formula & symmetry & functional & remark & result \\
\hline
UPt5Al2 & I4/mmm & PBEsol+SOC & another spin order may be lower & magnetic moment per formula unit 1.73 μB \\
Sr2N3H & Cc & hybrid DFT (HSE06) & - & magnetic moment 0.00 μB/formula unit \\
Cu2NbO3 & #129 & DFT (r2SCAN) & - & total spin moment 0.00 μB/formula unit \\
La11Sn10 & I4/mmm & DFT (r2SCAN) & - & magnetic moment 0.00 μB/formula unit \\
CrTiZrN3 & #107 & BEEF-vdW & another spin order may be lower & total moment μ_tot 2.32 μB per formula unit \\
Tl2GeO3 & #19 & DFT (r2SCAN) & - & magnetic moment 0.00 μB/formula unit \\
Tl2Y2SnS5 & #160 & r2SCAN+rVV10 & - & magnetic moment 0.00 μB per formula unit \\
Li3OsO4 & #12 & DFT (r2SCAN) & not the ground state & magnetic moment 2.30 μB/formula unit \\
SrIn2ZrN4 & P-3m1 & DFT (r2SCAN) & - & magnetic moment 0.00 μB/formula unit \\
FeCo2 & P-3m1 & rSCAN & - & magnetic moment 6.38 μB per formula unit \\
H2BrClO5 & #8 & r2SCAN+D4 & - & magnetic moment 0.00 μB per formula unit \\
Ba4XeF14 & #87 & hybrid DFT (HSE06) & - & net moment per formula unit 0.00 μB \\
Ac2HPO2 & #44 & r2SCAN+D4 & - & total spin moment per formula unit 0.00 μB \\
TaAu3 & Pm-3m & r2SCAN+rVV10 & - & net magnetic moment 0.00 μB per formula unit \\
LiCr11O17 & #160 & DFT (r2SCAN) & another spin order may be lower & magnetic moment 33.00 μB/formula unit \\
La2YMnO6 & #14 & r2SCAN+rVV10 & the magnetic order is undecided & magnetic moment 4.0 μB per formula unit \\
EuPd2Sb2 & #129 & PBE+U & - & total spin moment per formula unit 0.00 μB \\
ScFeC & #131 & DFT (r2SCAN) & - & net magnetic moment per f.u. 0.00 μB \\
BBi3N & P2 & DFT (r2SCAN) & - & total magnetic moment 0.00 μB per formula unit \\
Ni2V2O7 (nickel pyrovanadate) & #14 & DFT (r2SCAN) & - & net moment 0.00 μB/formula unit \\
MgPt2Be & #123 & DFT (r2SCAN) & - & net moment 0.00 μB/formula unit \\
HgNiSe2 & R-3m & r2SCAN+rVV10 & - & total spin moment 0.00 μB per formula unit \\
OsBe5 & #216 & DFT (r2SCAN) & - & total magnetic moment 0.00 μB per formula unit \\
Sc5IrBi2 & #62 & DFT (r2SCAN) & - & magnetic moment 0.90 μB per formula unit \\
RbClO2 & Cmcm & DFT (r2SCAN) & - & total magnetic moment 0.00 μB per formula unit \\
EuCo2Sb2 & #139 & DFT-PBEsol & another spin order may be lower & magnetic moment 8.34 μB per formula unit \\
MnCoNiSe3 & #11 & DFT (r2SCAN) & doubtful; other calculations of this phase find no net moment & net moment per formula unit 4.43 μB \\
NiCoSe4 & #12 & r2SCAN+rVV10 & - & magnetic moment 0.00 μB/formula unit \\
α-germanium monoselenide & - & optB86b-vdW & - & total spin moment per formula unit 0.00 μB \\
ScNb4GaSi2 & #12 & DFT (r2SCAN) & - & magnetic moment 0.00 μB/formula unit \\
ScHfRhCo & #216 & HISS & - & total magnetic moment 1.02 μB per formula unit \\
W2S5 & #156 & r2SCAN+rVV10 & - & magnetic moment per formula unit 0.00 μB \\